1. BaMn2F6 (P-31m): r2SCAN+U 300 K effective density of valence-band states NV 7.6e+20 per cm³, VB1–VB2 splitting in the spin channel of the VBM 0.08 eV